First-principles data

Ge$_{2}$SiAs$_{3}$ in C2/m by r²SCAN+rVV10 -> bulk elastic modulus 33 GPa
Lu-Ru compound Lu$_{3}$Ru in Pnma by r²SCAN -> bulk elastic modulus 73 GPa
Ir4As4TeS3 in R3 by MACE-MPA-0+D3(BJ) (machine-learned potential) -> bulk elastic modulus 184 GPa
Fe2Pd3Cu3 in Immm by r²SCAN -> bulk elastic modulus 170 GPa
Ni$_{5}$ZrO$_{4}$(BO$_{3}$)$_{2}$ in Pmc2$_{1}$ by r²SCAN+U -> bulk elastic modulus 169 GPa
Pt2Cu in P63/mmc by r²SCAN -> bulk elastic modulus 234 GPa
Zr-Rh compound Zr$_{3}$Rh$_{4}$ in R$\bar{3}$ by r²SCAN -> bulk elastic modulus 181 GPa
Ag2CuPtO4 in P2/m by r²SCAN -> bulk elastic modulus 139 GPa
Zr-Ir-Pd compound Zr$_{6}$IrPd in I4/mmm by r²SCAN -> bulk elastic modulus 122 GPa
Y-Au-Sn compound Y$_{2}$Au$_{2}$Sn in P4$_{2}$/mnm by r²SCAN -> bulk elastic modulus 86 GPa
SrGe$_{3}$Si in I4mm by PBEsol -> bulk elastic modulus 58 GPa
rubidium rhodium aluminum telluride (RbRh$_{8}$Al$_{6}$Te$_{2}$) in P4/mmm by r²SCAN -> bulk elastic modulus 81 GPa